Simulation summary

Task: estimate the r2SCAN+rVV10 result for tetragonal CsCaBr2Cl (space group No. 139).
Answer: formation energy per atom -2.40 eV/atom

Task: estimate the DFT (r2SCAN) result for CsRuHgAs (space group Cmcm).
Answer: formation energy per atom -0.40 eV/atom

Task: estimate the DFT (PBEsol) result for cubic Sr4TeO3 (space group No. 221).
Answer: formation energy per atom -1.97 eV/atom

Q: What does DFT (r2SCAN) give for hexagonal Ca2MgNi3N3 (space group No. 189)?
A: The formation energy per atom is -0.53 eV/atom.